At the DFT-r2SCAN level, DyNiSi2 (Cmcm) shows a field gradient Vzz (Ni) of -0.50 ×10²¹ V/m², a field gradient's asymmetry (Ni) of 0.43, a quadrupole coupling size (Ni) of 1.95 MHz and a highest NQR line (Ni) of 1.01 MHz.

According to DFT-r2SCAN, YRh3Sn2 (P6mm) has a field gradient Vzz (Y) of 15.2 ×10²¹ V/m², a field gradient's asymmetry (Y) of 0.00, a field gradient Vzz (Rh) of -5.13 ×10²¹ V/m², a field gradient's asymmetry (Rh) of 0.05, a field gradient Vzz (Sn) of -19.4 ×10²¹ V/m² and a field gradient's asymmetry (Sn) of 0.00.